First-principles data

crystal, symmetry, theory, result
C16H16CuN2S4, No. 14, r2SCAN+rVV10, number of electrons in occupied 2p states per C atom 2.7; barycentre of the filled part of the C 2p band referenced to the valence band edge Ev -5.94 eV; number of electrons in occupied 3p states per S atom 4.3; barycentre of the filled part of the S 3p band referenced to the valence band edge Ev -3.23 eV
FeTi3Sn2P6O24, No. 1, r2SCAN+U, number of electrons in occupied 3d states per Fe atom 6.1; barycentre of the filled part of the Fe 3d band referenced to the valence band edge Ev -3.34 eV; number of electrons in occupied 3d states per Ti atom 1.9; barycentre of the filled part of the Ti 3d band referenced to the valence band edge Ev -6.08 eV; number of electrons in occupied 5s states per Sn atom 1.8; barycentre of the filled part of the Sn 5s band referenced to the valence band edge Ev -4.76 eV
AuPdSr2Sb2, No. 187, r2SCAN+rVV10, number of electrons in occupied 5p states per Sb atom 4.3; centre of gravity of the occupied Sb 5p states with respect to the Fermi energy -2.24 eV
K5NaS4O12Cl2, No. 128, DFT (r2SCAN), number of electrons in occupied 2p states per O atom 4.9; barycentre of the filled part of the O 2p band referenced to the valence band edge Ev -2.90 eV
AuCrSnSe3, Cmcm, DFT (r2SCAN), number of electrons in occupied 5p states per Sn atom 2.0; number of electrons in occupied 4p states per Se atom 4.6; centre of gravity of the occupied Se 4p states with respect to the Fermi energy -3.17 eV
Zn2HgK2Br6, No. 2, r2SCAN+rVV10, number of electrons in occupied 3p states per K atom 6.0; barycentre of the filled part of the K 3p band referenced to the valence band edge Ev -12.82 eV; number of electrons in occupied 5d states per Hg atom 10; barycentre of the filled part of the Hg 5d band referenced to the valence band edge Ev -4.38 eV; number of electrons in occupied 3d states per Zn atom 10; barycentre of the filled part of the Zn 3d band referenced to the valence band edge Ev -6.21 eV
dmitryivanovite (Al2CaO4), -, DFT (r2SCAN), number of electrons in occupied 3p states per Al atom 0.7; barycentre of the filled part of the Al 3p band referenced to the valence band edge Ev -2.83 eV; number of electrons in occupied 2p states per O atom 5.3; barycentre of the filled part of the O 2p band referenced to the valence band edge Ev -1.78 eV
SrPtAuBi2, P21/m, r2SCAN+rVV10, number of electrons in occupied 6p states per Bi atom 3.6; centre of gravity of the occupied Bi 6p states with respect to the Fermi energy -3.36 eV
PdRb2Te2, No. 71, r2SCAN+rVV10, number of electrons in occupied 4p states per Rb atom 6.0; barycentre of the filled part of the Rb 4p band referenced to the valence band edge Ev -11.53 eV; number of electrons in occupied 4d states per Pd atom 9.3; barycentre of the filled part of the Pd 4d band referenced to the valence band edge Ev -2.34 eV; number of electrons in occupied 5s states per Te atom 1.8; barycentre of the filled part of the Te 5s band referenced to the valence band edge Ev -10.50 eV
ZrTi5Ga3, P63/mcm, DFT (r2SCAN), number of electrons in occupied 4p states per Ga atom 2.7; centre of gravity of the occupied Ga 4p states with respect to the Fermi energy -2.38 eV
La2FeRu2, Immm, DFT (r2SCAN), number of electrons in occupied 4d states per Ru atom 7.5; centre of gravity of the occupied Ru 4d states with respect to the Fermi energy -1.88 eV
EuMoP2O8, No. 2, r2SCAN+U, number of electrons in occupied 5d states per Eu atom 0.9; centre of gravity of the occupied Eu 5d states with respect to the Fermi energy -5.02 eV; number of electrons in occupied 4f states per Eu atom 6.4; centre of gravity of the occupied Eu 4f states with respect to the Fermi energy -0.84 eV; number of electrons in occupied 4d states per Mo atom 3.9; centre of gravity of the occupied Mo 4d states with respect to the Fermi energy -3.54 eV
La2GeSi, No. 38, DFT (r2SCAN), number of electrons in occupied 5d states per La atom 2.2; centre of gravity of the occupied La 5d states with respect to the Fermi energy -1.94 eV; number of electrons in occupied 4f states per La atom 0.1; centre of gravity of the occupied La 4f states with respect to the Fermi energy -1.68 eV; number of electrons in occupied 4s states per Ge atom 1.3; centre of gravity of the occupied Ge 4s states with respect to the Fermi energy -8.63 eV
Ag3Pd6Ta, No. 11, DFT (r2SCAN), number of electrons in occupied 5d states per Ta atom 3.6; centre of gravity of the occupied Ta 5d states with respect to the Fermi energy -3.62 eV; number of electrons in occupied 4d states per Pd atom 9.3; centre of gravity of the occupied Pd 4d states with respect to the Fermi energy -2.93 eV; number of electrons in occupied 4d states per Ag atom 9.8; centre of gravity of the occupied Ag 4d states with respect to the Fermi energy -4.40 eV
DyLa2Cs3Te6, No. 12, r2SCAN+rVV10, number of electrons in occupied 5p states per Cs atom 6.0; barycentre of the filled part of the Cs 5p band referenced to the valence band edge Ev -8.40 eV; number of electrons in occupied 5d states per La atom 1.8; number of electrons in occupied 4f states per La atom 0.2; barycentre of the filled part of the La 4f band referenced to the valence band edge Ev -0.74 eV; number of electrons in occupied 5d states per Dy atom 1.8
C8H12N6NiO2S2, No. 14, r2SCAN+rVV10, number of electrons in occupied 2p states per N atom 3.8; barycentre of the filled part of the N 2p band referenced to the valence band edge Ev -4.08 eV; number of electrons in occupied 1s states per H atom 0.6; barycentre of the filled part of the H 1s band referenced to the valence band edge Ev -5.53 eV; number of electrons in occupied 3p states per S atom 2.7; barycentre of the filled part of the S 3p band referenced to the valence band edge Ev -4.73 eV
CaGa2Se4, I422, r2SCAN+rVV10, number of electrons in occupied 4s states per Ga atom 1.0; barycentre of the filled part of the Ga 4s band referenced to the valence band edge Ev -6.80 eV; number of electrons in occupied 4p states per Ga atom 1.7; number of electrons in occupied 4p states per Se atom 4.7; barycentre of the filled part of the Se 4p band referenced to the valence band edge Ev -2.05 eV
La3AgN, Pnma, r2SCAN+rVV10, number of electrons in occupied 2p states per N atom 3.9; centre of gravity of the occupied N 2p states with respect to the Fermi energy -2.96 eV
C12H13N3S, No. 2, r2SCAN+rVV10, number of electrons in occupied 3p states per S atom 3.8; barycentre of the filled part of the S 3p band referenced to the valence band edge Ev -3.16 eV
AuTl2LiTe2, No. 72, r2SCAN+rVV10, number of electrons in occupied 6s states per Tl atom 1.9; barycentre of the filled part of the Tl 6s band referenced to the valence band edge Ev -5.20 eV; number of electrons in occupied 6p states per Tl atom 1.1; number of electrons in occupied 5d states per Au atom 9.8; barycentre of the filled part of the Au 5d band referenced to the valence band edge Ev -3.82 eV; number of electrons in occupied 5s states per Te atom 1.8
AgCu17Ba3P6, No. 12, DFT (r2SCAN), number of electrons in occupied 5p states per Ba atom 6.0; centre of gravity of the occupied Ba 5p states with respect to the Fermi energy -13.80 eV; number of electrons in occupied 3d states per Cu atom 9.8; centre of gravity of the occupied Cu 3d states with respect to the Fermi energy -3.12 eV; number of electrons in occupied 4d states per Ag atom 9.9; centre of gravity of the occupied Ag 4d states with respect to the Fermi energy -4.96 eV
InZnNi4Hf2, No. 164, DFT (r2SCAN), number of electrons in occupied 5d states per Hf atom 3.1; centre of gravity of the occupied Hf 5d states with respect to the Fermi energy -2.52 eV; number of electrons in occupied 3d states per Ni atom 8.9; centre of gravity of the occupied Ni 3d states with respect to the Fermi energy -2.00 eV; number of electrons in occupied 3d states per Zn atom 9.9; centre of gravity of the occupied Zn 3d states with respect to the Fermi energy -7.19 eV
Ag2Ba4O, No. 139, DFT (r2SCAN), number of electrons in occupied 5p states per Ba atom 5.9; centre of gravity of the occupied Ba 5p states with respect to the Fermi energy -14.47 eV; number of electrons in occupied 4d states per Ag atom 9.9; centre of gravity of the occupied Ag 4d states with respect to the Fermi energy -4.94 eV; number of electrons in occupied 2p states per O atom 5.3; centre of gravity of the occupied O 2p states with respect to the Fermi energy -3.73 eV
MnF3, No. 2, r2SCAN+U, number of electrons in occupied 3d states per Mn atom 4.7; barycentre of the filled part of the Mn 3d band referenced to the valence band edge Ev -3.89 eV; number of electrons in occupied 2p states per F atom 5.6; barycentre of the filled part of the F 2p band referenced to the valence band edge Ev -4.08 eV